Calculated properties

Within r²SCAN, the barium ruthenium germanide BaRuGe₃ (I4mm) is found to have a conventional cell volume (10 atoms) of 214.1 Å³.